Within PBEsol, InAl2P2As in I-4m2 is found to have a cell volume V of 273.7 Å³ and a number of formula units Z of 2.

Within PBEsol, Zn₂SeTe in P4̄m2 is found to have a unit cell volume (4 atoms) of 100.6 Å³.

Within PET-OMat-S (machine-learned potential), Li₂Na₂STe in P4mm is found to have a cell volume of 139.8 Å³ and a number of formula units Z of 1.

Within r2SCAN, Ni₂Al₃Si in P4̄m2 is found to have a cell volume V of 85.86 Å³ and a number of atoms in the cell of 6.

Within r2SCAN, BeHgGe2P4 in I-4 is found to have a volume of the conventional unit cell (Z = 2) of 317.0 Å³ and a volume per atom of 19.81 Å³.

Within r2SCAN0, α-sodium tetraborate is found to have a unit cell volume of 575.6 Å³, a number of formula units Z of 4 and a volume per atom of 11.07 Å³.

Within SevenNet-l3i5 (machine-learned potential), YCuAl5 in P4/mmm is found to have a unit cell volume (7 atoms) of 126.4 Å³.

Within r2SCAN+rVV10, Cs₂CuAuI₆ in I4/mmm is found to have a cell volume (Z = 2) of 780.6 Å³.